First-principles data

Q: What does DFT-r2SCAN give for TaNb11 [Immm]?
A: The enthalpy of formation is 0.00 eV atom⁻¹.

Task: estimate the r2SCAN+U result for CuFeAsO6 [C2/c] (at 300 K).
Answer: frequency at which the normalised accumulated lattice thermal conductivity for 100 nm crystallites reaches 50% 109 cm⁻¹ and frequency at which the normalised accumulated lattice thermal conductivity for 100 nm crystallites reaches 90% 285 cm⁻¹